{"formula": "RbCd₃Cl₇", "sg": "C2/m, #12", "xc": "r2SCAN+rVV10", "Vzz at the Rb nucleus [×10²¹ V/m²]": -3.85, "Rb quadrupolar asymmetry parameter ηQ": 0.86, "modulus of the rubidium nuclear quadrupole coupling e²Qq/h [MHz]": 12.4, "highest Rb NQR frequency [MHz]": 6.94}
{"formula": "MgIrAgIn", "sg": "F4̄3m, #216", "xc": "DFT-PBEsol", "min. optical phonon freq. at Γ (imag. as negative) [cm-1]": 96.90, "e-ph coupling constant": 0.350, "300 K electron mean free path [nm]": 13.48}
{"formula": "Y₃PtAu₂", "sg": "P4/mmm, #123", "xc": "DFT-r2SCAN", "volume-normalized absorption cross section of a small nanosphere in water (400–700 nm) [μm²/μm³]": 31, "volume-normalized absorption cross section of a small nanosphere in water (700–1350 nm) [μm²/μm³]": 6.0}
{"formula": "TlPdI₂Br₆", "sg": "P1, #1", "xc": "r2SCAN+rVV10", "ΔE to next VB (same spin) [eV]": 0.54}
{"formula": "Zr₂Ni₃PtSi₄", "sg": "P4̄m2, #115", "xc": "DFT-r2SCAN", "calculated density [g/cm3]": 7.84}
{"formula": "SrSiP₂", "sg": "I4̄2d, #122", "xc": "DFT-r2SCAN", "dE_g/dP [meV/GPa]": -111, "calculated band gap volume deformation potential [eV]": 5.91, "calculated volume deformation potential of the minimum direct band gap [eV]": 5.91, "bulk modulus under hydrostatic loading [GPa]": 53.4}
{"formula": "Mg₄PtSn₃", "sg": "P4/mmm, #123", "xc": "DFT-r2SCAN", "unscreened plasma frequency [eV]": 7.89, "square root of the mean-square Fermi velocity [×10⁵ m/s]": 11.7, "bulk resistivity × electron mean free path [×10⁻¹⁶ Ω m²]": 10.0, "minimum unscreened plasma frequency [eV]": 5.29, "Drude plasma energy (maximum over directions) [eV]": 8.91, "resistivity × MFP along the best axis [×10⁻¹⁶ Ω m²]": 8.31}
{"formula": "Ba2PdUO6", "sg": "C2/m", "xc": "DFT-r2SCAN", "energy spacing of the two uppermost valence bands [eV]": 0.12}
{"formula": "Hf₆PtAl₂", "sg": "P6̄2m, #189", "case": "ε_biax = -1% in the (112̄0) plane", "xc": "DFT-r2SCAN", "out-of-plane strain normal to (112̄0) [%]": 0.798}
{"formula": "elpasolite Cs₂NaScCl₆", "case": "(001)-plane biaxial strain: +2%, cell clamped out of plane", "xc": "DFT-HSE06", "calculated smallest valence-to-conduction band gap at the same k-point [eV]": 5.545, "E_strain [meV atom⁻¹]": 3.288, "mean biaxial stress (tension positive) [GPa]": 0.820}
{"formula": "Ba₂InO₃F", "sg": "P4/nmm, #129", "case": "V_O, 4f site at (0.75, 0.25, 0.26)", "xc": "DD-RSH-CAM", "remark": "further charges may be stable", "(+1/+2) double donor level above the valence band [eV]": 2.91, "(+1/+2) double donor level below the conduction band [eV]": 2.20, "(0/+1) donor level above the valence band [eV]": 3.12, "donor ionization energy (0/+1) [eV]": 1.98}
{"formula": "Ba₂YCu₅S₆", "sg": "C2/m, #12", "case": "T/K = 300", "xc": "DFT-r2SCAN", "cubic anharmonic force as a percentage of the harmonic force at classical thermal displacements": 24, "four-phonon percentage of the total scattering rate of heat-carrying phonons": 11, "wave-like tunneling share of κL in percent": 15}
{"formula": "(101̄1) FeCo₃ surface", "sg": "P6̄m2, #187", "xc": "DFT-r2SCAN", "surface energy γ [J/m^2]": 2.35}
{"formula": "Na₃SbO₃", "sg": "I4̄3m, #217", "xc": "DFT-r2SCAN", "phonon contribution to the Helmholtz free energy (T = 50 K) [meV atom⁻¹]": 50, "phonon contribution to the Helmholtz free energy (T = 100 K) [meV atom⁻¹]": 48, "phonon contribution to the Helmholtz free energy (T = 200 K) [meV atom⁻¹]": 36, "phonon contribution to the Helmholtz free energy (T = 298 K) [meV atom⁻¹]": 15, "phonon contribution to the Helmholtz free energy (T = 600 K) [meV atom⁻¹]": -90, "phonon contribution to the Helmholtz free energy (T = 1000 K) [meV atom⁻¹]": -286}
{"formula": "RbMoO₃Cl", "sg": "P2₁/m, #11", "xc": "MACE-MPA-0 (machine-learned potential)", "average volume per atom [Å^3/atom]": 24.1}
{"formula": "Cmc21 Zn2PN3(100) on Pm-3m TlCl(110)", "xc": "r2SCAN+rVV10 with HSE06 band edges", "VBO (Zn₂PN₃ relative to TlCl) [eV]": -0.03, "CBO (Zn₂PN₃ relative to TlCl) [eV]": 1.92}
{"formula": "Sc₄Zn₃Ge", "sg": "R3̄m, #166", "xc": "DFT-r2SCAN", "net spin moment [Bohr magnetons per atom]": 0.00}
{"formula": "Ta₃Al₂C", "sg": "P4₁32, #213", "xc": "DFT-r2SCAN", "plasma frequency [eV]": 2.2, "root-mean-square Fermi velocity [×10⁶ m/s]": 0.31, "logarithmic average phonon frequency ω_log [meV]": 20, "Allen–Dynes root-mean-square phonon frequency ω2 [meV]": 29, "λ⟨(ħω)²⟩ [meV²]": 250, "phonon energy ħω where cumulative λ(ω) reaches λ/2 [meV]": 18}
{"formula": "(100) Sc₃NbN₄ surface", "sg": "Pm3̄m, #221", "xc": "DFT-PBEsol", "surface energy γ [J/m^2]": 1.45}
{"formula": "BaCuBiAs", "sg": "P4/nmm", "case": "(100) surface, 8.7 Å film", "xc": "DFT-PBEsol", "calculated band gap [eV]": 0.00}
{"formula": "MnTi₂O₆", "sg": "P2₁/c, #14", "xc": "DFT-r2SCAN", "elastic shear modulus [GPa]": 120, "Young modulus [GPa]": 307}
{"formula": "Pb₂CuPaS₅", "sg": "Cmc2₁, #36", "xc": "DFT-r2SCAN", "energy spacing of the two uppermost valence bands [eV]": 0.16}
{"formula": "4H-SiC", "case": "P_Si–Ge_Si", "xc": "DFT-HSE06", "Eb (isolated defects minus complex) for Ge_Si⁰ + P_Si⁺¹ → (Ge_Si–P_Si)⁺¹ [eV]": 0.03}
{"formula": "BaSrY₄O₈", "sg": "Pmc2₁, #26", "xc": "DFT-HSE06", "calculated smallest direct gap [eV]": 5.01, "calculated band gap with SOC [eV]": 5.01, "calculated density [g/cm3]": 5.59, "energy relative to the most stable decomposition products [meV atom⁻¹]": 3}
{"formula": "In5CN4", "sg": "I4/m", "xc": "DFT-PBEsol", "average volume per atom [Å^3/atom]": 12.8}
{"formula": "cubic YZn(110) grown on pyrochlore-type La₂Zr₂O₇(110)", "xc": "r2SCAN+rVV10", "remark": "this method failed a lab check: work of separation", "work of separation W_sep [J/m^2]": 1.02}
{"formula": "Ba₆Te₅S", "sg": "C2/m, #12", "case": "T/K = 300", "xc": "r2SCAN+rVV10", "wavenumber below which modes carry 50% of the heat in a polycrystal with 100 nm grains [cm-1]": 44, "wavenumber below which modes carry 90% of the heat in a polycrystal with 100 nm grains [cm-1]": 84}
{"formula": "C₁₂H₁₀Cd₂N₁₆", "sg": "P1̄, #2", "xc": "DFT-HSE06", "calculated band gap [eV]": 2.58}
{"formula": "MgZrSe₂", "sg": "P6₃/mmc, #194", "xc": "SCAN", "ΔEf [eV/atom]": -1.40}
{"formula": "BaSrAuSb", "sg": "F-43m", "xc": "HSE06+SOC", "undoped electrical conductivity over relaxation time at 600 K [×10¹⁸ per Ω m s]": 0.0067, "undoped electrical conductivity over relaxation time at 900 K [×10¹⁸ per Ω m s]": 0.18}
{"formula": "CaY₄S₄", "sg": "C2/m, #12", "xc": "DFT-r2SCAN", "Ca 3d PDOS at EF (states/eV/Ca atom)": 0.22, "Y 4d PDOS at EF (states/eV/Y atom)": 0.95, "S 3p PDOS at EF (states/eV/S atom)": 0.067}
{"formula": "PrCuS₂", "sg": "P2₁/c, #14", "xc": "DFT-r2SCAN", "mh* at 8° from [101] [m0]": 0.36, "mh* at 11° from [101̄] [m0]": 1.2, "hole effective mass along the b axis [m0]": 1.7}